Ni2NbGe in Fm-3m / r2SCAN / formation energy: -0.23 eV per atom
Cu3Li5S4 in Pm, No. 6 / r2SCANh / formation energy: -1.04 eV per atom